Simulation summary

Crystal & Symmetry & Theory & Remark & Refractive index at 193 nm & Extinction coefficient at 193 nm \\
\hline
BaHfIrAl & F-43m & r2SCAN meta-GGA & doubtful: two programs disagree under PBEsol & 1.648 & 2.540 \\